DFT-r2SCAN predicts that TaIr (space group I41/amd) has a cell volume (8 atoms) of 127.4 Å³.

DFT-PBE predicts that Na2PdC2 (space group P-3m1, trigonal) has a unit cell volume of 92.26 Å³ and a number of formula units Z of 1.